DFT results

## Pd2Zr3Si3 (space group No. 63)
r²SCAN results
unit cell volume: 540.0 Å³
number of atoms in the cell: 32

## Sr2AsBr (space group No. 166)
r²SCAN results
unit cell volume (hexagonal axes): 398.7 Å³
number of atoms in the cell: 12
volume per atom: 33.22 Å³